Calculated properties

Sn2ClF3 (#198); r2SCAN; vibrational Helmholtz energy A_vib at 50 K: 33 meV/atom; vibrational Helmholtz energy A_vib at 100 K: 28 meV/atom; vibrational Helmholtz energy A_vib at 200 K: 6 meV/atom; vibrational Helmholtz energy A_vib at 298 K: -26 meV/atom; vibrational Helmholtz energy A_vib at 600 K: -166 meV/atom; vibrational Helmholtz energy A_vib at 1000 K: -411 meV/atom
ordered BeTe0.6Se0.4 (#119), hydrogen at an interstitial site, Δμ at the growth limit of lowest defect ΔH_f; r²SCAN with HSE06 band edges; defect formation energy with E_F halfway between the VBM and CBM: 1.88 eV
GeSeS (#14), sulfur monovacancy, Δμ at the growth limit of lowest defect ΔH_f; r²SCAN+rVV10 with HSE06 band edges; defect formation energy of the +2 charge state for E_F at the valence band edge: 0.31 eV; defect formation energy of the 0 charge state for E_F at the valence band edge: 0.92 eV; defect formation energy of the -1 charge state for E_F at the valence band edge: 2.88 eV; defect formation energy of the -2 charge state for E_F at the valence band edge: 5.07 eV
BaSiTeO6 (#149), calculated at 600 K; r2SCAN; upper cut-off frequency enclosing 50% of the integrated spectral thermal conductivity κ(ω): 77 cm^-1; upper cut-off frequency enclosing 90% of the integrated spectral thermal conductivity κ(ω): 251 cm^-1
NaUI6 (C2); HSE06; largest absolute integrated magnetization in any U atomic sphere: 1.39 μB
Zn2Ca3P4 (#12), calculated at 600 K; r2SCAN; upper cut-off frequency enclosing 50% of the integrated spectral thermal conductivity κ(ω): 66 cm^-1; upper cut-off frequency enclosing 90% of the integrated spectral thermal conductivity κ(ω): 168 cm^-1
ZrSr2Li2S5 (#12); r2SCAN; size of the Sr NMR quadrupolar coupling C_Q: 33.3 MHz; highest Sr NQR frequency: 5.53 MHz; zz component of the Zr electric-field-gradient tensor in its principal axis system: -10.8 ×10²¹ V/m²; Zr-site field-gradient asymmetry parameter: 0.19; size of the Zr NMR quadrupolar coupling C_Q: 46.1 MHz; highest Zr NQR frequency: 13.7 MHz
Hf3VC4 (Pmmm); PBEsol; lowest q = 0 optical phonon frequency ν_opt (minus sign if imaginary): 114.7 cm^-1; e-ph coupling constant: 0.943; conduction-electron mean free path at 300 K: 2.946 nm
Cs2Zn5(HPO4)6·4H2O (#2); r²SCAN+rVV10; zz component of the Cs electric-field-gradient tensor in its principal axis system: 5.31 ×10²¹ V/m²; Cs-site field-gradient asymmetry parameter: 0.77; size of the Cs NMR quadrupolar coupling C_Q: 0.440 MHz; highest Cs NQR frequency: 0.088 MHz
CrB-type vanadium monoboride (#63); HSE06 with spin–orbit coupling; Seebeck tensor component S_cc at 300 K without doping: -16 μV K⁻¹; Seebeck tensor component S_cc at 600 K without doping: -26 μV K⁻¹; Seebeck tensor component S_cc at 900 K without doping: -32 μV K⁻¹
Zn3Li5NaS6 (#157); r2SCAN (remark: without LO-TO splitting); highest-frequency Γ mode without LO–TO splitting: 458 cm^-1
CH3N3O2Se (P-1), at 8 GPa; HSE06+D3(BJ); calculated smallest direct gap: 4.972 eV